First-principles data

## C$_{10}$H$_{16}$MoN$_6$ (space group P-1, no. 2)
r²SCAN+rVV10 results
convex hull distance ΔE$_{hull}$: 215 meV/atom
cohesive energy of the solid: 4.59 eV/atom
density: 1.89 g cm⁻³

## Cl$_6$Na$_2$TiTl (space group P1, no. 1)
r²SCAN+U+rVV10 results
convex hull distance ΔE$_{hull}$: 40 meV/atom
density: 3.28 g cm⁻³
SOC-corrected formation energy: -1.785 eV/atom